DFT results

Q: What does PBEsol+DMFT give for Ni1 Si1 Ta1 (space group F-43m)?
A: The coefficient of the T-linear term in the electronic heat capacity is 5.307 mJ/(mol K²).

Task: estimate the r²SCAN result for Sn2 Te1 Ti8 (space group C2/m).
Answer: ΔE_hull 67 meV/atom, cohesive energy 4.55 eV per atom, Fermi-level density of states 0.53 per eV per atom, band-structure Sommerfeld coefficient γ_band 13.8 mJ/(mol K²), ρ_calc 6.17 g/cm^3 and formation enthalpy with spin-orbit coupling -0.342 eV per atom